Simulation summary

## SrAu3Ga4 intermetallic (P4/mmm)
DFT (r2SCAN) results
Ga NQCC (absolute value): 9.40 MHz
highest Ga NQR frequency: 5.11 MHz

## Ba2Pt4GaSn3 intermetallic (P-4m2)
DFT (r2SCAN) results
Ga NQCC (absolute value): 1.63 MHz
highest Ga NQR frequency: 0.813 MHz

## Nb2VS6 (niobium vanadium sulfide) (C2/m)
r²SCAN+rVV10 results
V NQCC (absolute value): 3.81 MHz
highest V NQR frequency: 0.813 MHz

## C7H5Br2O2Re (P21/m)
r²SCAN+rVV10 results
O NQCC (absolute value): 0.430 MHz
highest O NQR frequency: 0.121 MHz
zz component of the Br electric-field-gradient tensor in its principal axis system: 49.2 ×10²¹ V/m²
electric field gradient asymmetry η at the bromine nucleus: 0.06
Br NQCC (absolute value): 367 MHz
highest Br NQR frequency: 184 MHz

## V2Rh3Zn intermetallic (P4/mmm)
DFT (r2SCAN) results
Zn NQCC (absolute value): 1.11 MHz
highest Zn NQR frequency: 0.332 MHz

## Co2Ni4Ga2C (P4/mmm)
DFT (r2SCAN) results
Ga NQCC (absolute value): 2.24 MHz
highest Ga NQR frequency: 1.17 MHz
zz component of the C electric-field-gradient tensor in its principal axis system: 0.72 ×10²¹ V/m²
electric field gradient asymmetry η at the carbon nucleus: 0.07

## NiCo2Se6 (nickel cobalt selenide) (C2/m)
r²SCAN+rVV10 results
Co NQCC (absolute value): 33.2 MHz
highest Co NQR frequency: 7.11 MHz

## BiMgTaO5 (bismuth magnesium tantalum oxide) (P21/c)
DFT (r2SCAN) results
Mg NQCC (absolute value): 4.36 MHz
highest Mg NQR frequency: 1.18 MHz
zz component of the Ta electric-field-gradient tensor in its principal axis system: 19.5 ×10²¹ V/m²
electric field gradient asymmetry η at the tantalum nucleus: 0.19
Ta NQCC (absolute value): 1491 MHz
highest Ta NQR frequency: 318 MHz

## CsLiPtCl6 (cesium lithium platinum chloride) (P312)
r²SCAN+rVV10 results
Li NQCC (absolute value): 0.025 MHz
highest Li NQR frequency: 0.013 MHz
zz component of the Cl electric-field-gradient tensor in its principal axis system: 27.2 ×10²¹ V/m²
electric field gradient asymmetry η at the chlorine nucleus: 0.15
Cl NQCC (absolute value): 53.8 MHz
highest Cl NQR frequency: 27.0 MHz

## NiGa2Cl8 (nickel gallium chloride) (C2/c)
r²SCAN+U+rVV10 results
Ga NQCC (absolute value): 20.6 MHz
highest Ga NQR frequency: 11.0 MHz

## Cs2NaLiSe2 (cesium sodium lithium selenide) (Ibam)
r²SCAN+rVV10 results
Na NQCC (absolute value): 1.96 MHz
highest Na NQR frequency: 1.03 MHz
zz component of the Li electric-field-gradient tensor in its principal axis system: 0.053 ×10²¹ V/m²
electric field gradient asymmetry η at the lithium nucleus: 0.77
Li NQCC (absolute value): 0.051 MHz
highest Li NQR frequency: 0.028 MHz

## VBaTeO6 (P-31c)
DFT (r2SCAN) results
O NQCC (absolute value): 5.27 MHz
highest O NQR frequency: 1.56 MHz

## Sr2OBrCl (C2/m)
r²SCAN+rVV10 results
Br NQCC (absolute value): 35.7 MHz
highest Br NQR frequency: 20.2 MHz
zz component of the Cl electric-field-gradient tensor in its principal axis system: 2.42 ×10²¹ V/m²
electric field gradient asymmetry η at the chlorine nucleus: 0.41
Cl NQCC (absolute value): 4.78 MHz
highest Cl NQR frequency: 2.46 MHz

## SrEuAg2Sb2 (strontium europium silver antimonide) (P-3m1)
r²SCAN+rVV10 results
Eu NQCC (absolute value): 25.6 MHz
highest Eu NQR frequency: 7.68 MHz
zz component of the Ag electric-field-gradient tensor in its principal axis system: 14.9 ×10²¹ V/m²
electric field gradient asymmetry η at the silver nucleus: 0.00
zz component of the Sb electric-field-gradient tensor in its principal axis system: -13.5 ×10²¹ V/m²
electric field gradient asymmetry η at the antimony nucleus: 0.00

## Rb3LiCu2Br8 (rubidium lithium copper bromide) (C2/m)
r²SCAN+U+rVV10 results
Cu NQCC (absolute value): 87.3 MHz
highest Cu NQR frequency: 44.5 MHz

## HfPd2Al5 (I4/mmm)
DFT (r2SCAN) results
Pd NQCC (absolute value): 13.2 MHz
highest Pd NQR frequency: 3.97 MHz

## Sr2Li3C6O6N6F (P63/m)
DFT (r2SCAN) results
Sr NQCC (absolute value): 26.8 MHz
highest Sr NQR frequency: 4.47 MHz
zz component of the C electric-field-gradient tensor in its principal axis system: 3.23 ×10²¹ V/m²
electric field gradient asymmetry η at the carbon nucleus: 0.10
zz component of the O electric-field-gradient tensor in its principal axis system: -12.3 ×10²¹ V/m²
electric field gradient asymmetry η at the oxygen nucleus: 0.95

## TiCaSeO6 (P-31c)
DFT (r2SCAN) results
Ti NQCC (absolute value): 19.4 MHz
highest Ti NQR frequency: 4.16 MHz
zz component of the Se electric-field-gradient tensor in its principal axis system: -0.21 ×10²¹ V/m²
electric field gradient asymmetry η at the selenium nucleus: 0.00
zz component of the O electric-field-gradient tensor in its principal axis system: 13.0 ×10²¹ V/m²
electric field gradient asymmetry η at the oxygen nucleus: 0.21

## LaThTaN4 (lanthanum thorium tantalum nitride) (I4mm)
DFT (r2SCAN) results
Th NQCC (absolute value): 2005 MHz
highest Th NQR frequency: 601 MHz
zz component of the Ta electric-field-gradient tensor in its principal axis system: 24.3 ×10²¹ V/m²
electric field gradient asymmetry η at the tantalum nucleus: 0.00
Ta NQCC (absolute value): 1863 MHz
highest Ta NQR frequency: 399 MHz

## HfRuGa2 intermetallic (P21/m)
DFT (r2SCAN) results
Ru NQCC (absolute value): 64.5 MHz
highest Ru NQR frequency: 19.2 MHz
zz component of the Ga electric-field-gradient tensor in its principal axis system: 5.41 ×10²¹ V/m²
electric field gradient asymmetry η at the gallium nucleus: 0.76
Ga NQCC (absolute value): 22.4 MHz
highest Ga NQR frequency: 12.2 MHz

## C7H6ClNO3S (P21/c)
r²SCAN+rVV10 results
S NQCC (absolute value): 30.3 MHz
highest S NQR frequency: 15.3 MHz
zz component of the Cl electric-field-gradient tensor in its principal axis system: 37.0 ×10²¹ V/m²
electric field gradient asymmetry η at the chlorine nucleus: 0.08
Cl NQCC (absolute value): 73.1 MHz
highest Cl NQR frequency: 36.6 MHz

## ZrGaAl (Pnma)
DFT (r2SCAN) results
Ga NQCC (absolute value): 26.3 MHz
highest Ga NQR frequency: 13.2 MHz
zz component of the Al electric-field-gradient tensor in its principal axis system: 1.34 ×10²¹ V/m²
electric field gradient asymmetry η at the aluminum nucleus: 0.37
Al NQCC (absolute value): 4.74 MHz
highest Al NQR frequency: 1.39 MHz

## TlAgBiBr6 (thallium silver bismuth bromide) (P-31c)
r²SCAN+rVV10 results
Bi NQCC (absolute value): 25.9 MHz
highest Bi NQR frequency: 4.32 MHz
zz component of the Br electric-field-gradient tensor in its principal axis system: -25.3 ×10²¹ V/m²
electric field gradient asymmetry η at the bromine nucleus: 0.65
Br NQCC (absolute value): 189 MHz
highest Br NQR frequency: 101 MHz

## ScGaGe (Cmmm)
DFT (r2SCAN) results
Ge NQCC (absolute value): 69.1 MHz
highest Ge NQR frequency: 11.2 MHz

## Ta2NbMn intermetallic (P4/mmm)
DFT (r2SCAN) results
Nb NQCC (absolute value): 24.1 MHz
highest Nb NQR frequency: 4.02 MHz
zz component of the Mn electric-field-gradient tensor in its principal axis system: -3.30 ×10²¹ V/m²
electric field gradient asymmetry η at the manganese nucleus: 0.00
Mn NQCC (absolute value): 26.4 MHz
highest Mn NQR frequency: 7.91 MHz

## CrGdOS2 (C2/m)
DFT (r2SCAN) results
O NQCC (absolute value): 2.20 MHz
highest O NQR frequency: 0.658 MHz

## BaNiSn2 intermetallic (Cmmm)
DFT (r2SCAN) results
Ni NQCC (absolute value): 7.47 MHz
highest Ni NQR frequency: 4.08 MHz

## BaNi2P4 (Immm)
DFT (r2SCAN) results
Ni NQCC (absolute value): 6.84 MHz
highest Ni NQR frequency: 3.85 MHz

## CaCrC2O6 (P-1)
r²SCAN+U results
Cr NQCC (absolute value): 15.4 MHz
highest Cr NQR frequency: 7.73 MHz
zz component of the C electric-field-gradient tensor in its principal axis system: 2.90 ×10²¹ V/m²
electric field gradient asymmetry η at the carbon nucleus: 0.24

## ScZrSb (scandium zirconium antimonide) (I4/mmm)
DFT (r2SCAN) results
Zr NQCC (absolute value): 9.64 MHz
highest Zr NQR frequency: 2.83 MHz
zz component of the Sb electric-field-gradient tensor in its principal axis system: -0.46 ×10²¹ V/m²
electric field gradient asymmetry η at the antimony nucleus: 0.00
Sb NQCC (absolute value): 6.10 MHz
highest Sb NQR frequency: 1.83 MHz

## CoMgGeO4 (Imma)
r²SCAN+U results
Co NQCC (absolute value): 122 MHz
highest Co NQR frequency: 25.7 MHz
zz component of the Ge electric-field-gradient tensor in its principal axis system: -8.27 ×10²¹ V/m²
electric field gradient asymmetry η at the germanium nucleus: 0.39
Ge NQCC (absolute value): 39.2 MHz
highest Ge NQR frequency: 6.45 MHz

## BaCuAgSb2 (barium copper silver antimonide) (I-4m2)
r²SCAN+rVV10 results
Cu NQCC (absolute value): 3.52 MHz
highest Cu NQR frequency: 1.76 MHz
zz component of the Ag electric-field-gradient tensor in its principal axis system: -1.21 ×10²¹ V/m²
electric field gradient asymmetry η at the silver nucleus: 0.00
zz component of the Sb electric-field-gradient tensor in its principal axis system: 30.1 ×10²¹ V/m²
electric field gradient asymmetry η at the antimony nucleus: 0.06